Crystal & Space group & Theory & Elongation of the equilibrium shape & Flatness of the equilibrium shape & Share of the equilibrium shape on its main form of face [%] & Mean surface energy of the equilibrium shape [J/m²] & Formation energy of a 5 nm particle [eV per atom] & Sphericity of the equilibrium shape \\
\hline
Sr$_2$Sb & I4/mmm & r2SCAN+rVV10 & 1.09 & 1 & 28 & 0.59 & -0.882 & 0.93 \\
Al$_2$NiY & Cmcm & r2SCAN & 1.02 & 1.127 & 29 & 1.61 & -0.457 & 0.95 \\